Simulation summary

compound & space group & case & theory & remark & result \\
\hline
gallium niobate & C2/m & +4.5% biaxial strain parallel to (001), zero out-of-plane strain & r2SCAN meta-GGA & doubtful & electron effective mass 2.18 mₑ \\
In$_{3}$SbSe$_{2}$ & I4/mmm & - & r2SCAN+rVV10 & - & zz component of the Sb electric-field-gradient tensor in its principal axis system 11.1 ×10²¹ V/m²; Sb-site field-gradient asymmetry parameter 0.00; Sb NQCC (absolute value) 146 MHz; max. NQR freq. (Sb) 43.9 MHz; zz component of the Se electric-field-gradient tensor in its principal axis system 1.91 ×10²¹ V/m²; Se-site field-gradient asymmetry parameter 0.00 \\
Al$_{3}$P$_{2}$As & Imm2 & - & DFT-LDA & - & harmonic average of the effective mass of holes over crystal directions 0.351 mₑ; Voigt–Reuss–Hill shear modulus 45.18 GPa; modulus of elasticity (Hill average) 115.2 GPa; Voigt-Reuss-Hill Poisson ratio ν$_{VRH}$ 0.275; estimated Vickers hardness (empirical correlation) 6.823 GPa \\
rhombohedral NiS (11-20) contact on tetragonal CuGaTe$_{2}$ (110) & - & - & r2SCAN+rVV10 with HSE06 band edges & this method failed a lab check: a barrier's change between two metals on one substrate & electron injection barrier 0.93 eV; hole injection barrier 0.27 eV \\